Calculated properties

PET-OMAD-S (machine-learned potential) predicts that TaHfRu6 (P4/mmm, No. 123) has a K_0 of 262 GPa.
r2SCAN gives Sc8Te (P-62m, No. 189) a K_0 of 60 GPa.
r2SCAN gives Zr6RuO (P-1, No. 2) a K_0 of 129 GPa.
r2SCAN gives Ni12Al3Sb (P4/mmm, No. 123) a K_0 of 198 GPa.